Formula & Space group & Theory & Remark & Result \\
\hline
triclinic Ba(PF$_{6}$)F & P$\bar{1}$ & r2SCAN & - & explicit (electron-phonon) part of the temperature derivative of the energy gap at 300 K -2.24 meV/K; constant-volume zero-point band-gap renormalisation -875 meV; vibrational correction to the static bandgap at 300 K without lattice expansion -1351 meV \\
trigonal InGeS$_{3}$ & P$\bar{3}$1m & r2SCAN & - & explicit (electron-phonon) part of the temperature derivative of the energy gap at 300 K -0.54 meV/K; constant-volume zero-point band-gap renormalisation -141 meV; vibrational correction to the static bandgap at 300 K without lattice expansion -248 meV \\
corundum-type Mg$_{4}$Ta$_{2}$O$_{9}$ & - & r2SCAN & - & thermal expansion contribution to the band gap temperature coefficient at 300 K -0.01 meV/K; thermal-expansion term of the zero-point band-gap renormalisation -8 meV; thermal expansion (TE) correction to the static-lattice bandgap at 300 K -8 meV \\
orthorhombic CaO$_{2}$ (calcium peroxide) & Pna2$_{1}$ & r2SCAN & The zero-point shift is larger than 1.5 eV, far beyond any that we have tested, so it's doubtful & explicit (electron-phonon) part of the temperature derivative of the energy gap at 300 K -1.67 meV/K; constant-volume zero-point band-gap renormalisation -1580 meV; vibrational correction to the static bandgap at 300 K without lattice expansion -1804 meV \\